Simulation summary

Task: estimate the hybrid DFT (HSE06) result for SiGe [#58].
Answer: volume of the conventional unit cell (8 atoms) 170.7 Å³